{"formula": "La3GeTe2", "sg": "P-3m1", "xc": "HSE06", "computed bandgap [eV]": 0.00}